First-principles data

crystal	space group	method	remark	result
CeCl2N2Sr2	I4/mmm, #139	r²SCAN shifted to the HSE06 gap	-	calculated absorption onset relative to the band gap 0.38 eV; photon energy at which the direct absorption coefficient reaches 10 μm⁻¹ 3.44 eV; direct absorption coefficient at 589 nm 0.00 per μm; ideal solar cell efficiency η (thickness L = 0.5 μm, direct absorption) 4.3 %
CsCuF4Rb	Cmcm, #63	r²SCAN shifted to the HSE06 gap	-	photon energy at which the direct absorption coefficient reaches 1 μm⁻¹ 4.08 eV; calculated absorption onset relative to the band gap 0.36 eV; photon energy at which the direct absorption coefficient reaches 10 μm⁻¹ 4.16 eV; direct absorption coefficient at 589 nm 0.00 per μm; ideal solar cell efficiency η (thickness L = 0.5 μm, direct absorption) 0.0 %
OSeTe	P21/m, #11	r²SCAN+rVV10	has imaginary modes	maximum imaginary frequency in the phonon spectrum (given as negative) -36 cm⁻¹; highest lattice vibrational frequency 675 cm⁻¹; highest LO phonon frequency at Γ 675 cm⁻¹
AlFeSc	Imma, #74	r2SCAN	-	average QTAIM charge of Sc 1.44 e; average QTAIM charge of Fe -1.40 e; average QTAIM charge of Al -0.04 e
Ag2GdTbTe4	Cmm2, #35	r²SCAN+rVV10	-	splitting between the top valence band and the next same-spin band 0.16 eV
As2NiO	P21/m, #11	r2SCAN	-	theoretical density 5.01 g cm⁻³
BiF7Pb	P21, #4	r2SCAN	-	minimum lead–fluorine bond distance d_min 2.05 Å; minimum bismuth–fluorine bond distance d_min 2.25 Å
AlAuBa2Zn6	C2/m, #12	r2SCAN	-	unscreened Drude ħω_p 3.13 eV; smallest principal Drude plasma energy ħω_p 2.61 eV; energy of the lowest plasmon mode 10.34 eV; −ε1/ε2 at 633 nm 0.50; solar energy absorption of an opaque layer 37 %; visible light transmission (VLT) through a 10 nm film 27 %
HgPb2S4Sn	Cmmm, #65	HSE06	-	calculated Eg 0.0 eV
Fr2HfLi2Te4	C222, #21	HSE06	-	calculated Eg 2.6 eV
amorphous Al69Si23Ca8 oxide	-	r²SCAN+rVV10	a learned potential made the glass	specific heat capacity in the harmonic approximation at 100 K 0.241 J/g·K; specific heat capacity in the harmonic approximation at 150 K 0.408 J/g·K; specific heat capacity in the harmonic approximation at 200 K 0.552 J/g·K; specific heat capacity in the harmonic approximation at 250 K 0.671 J/g·K; specific heat capacity in the harmonic approximation at 300 K 0.766 J/g·K; specific heat capacity in the harmonic approximation at 400 K 0.902 J/g·K
YAg2SnCl8	P2/m	r²SCAN+rVV10	-	density of states at the Fermi level with spin-orbit coupling 0.27 per eV per atom
At4PbSn	P2/m, #10	r²SCAN + SOC	-	hole-band spin splitting 0.00 meV; α (VB spin splitting) 0.00 eV Å; spin splitting ΔCB 0.00 meV; linear spin-splitting coefficient of the conduction band 0.00 eV Å
AlEu2Pt4Si3	P-4m2, #115	r2SCAN	-	density of states at the Fermi energy 0.76 per eV per atom
alpha-terbium metaborate	-	r2SCAN	-	ΔEf -3.0 eV per atom
NbO5Sb	C2/c, #15	HSE06	-	calculated direct band gap 4.22 eV; calculated E_gap with SO coupling 3.83 eV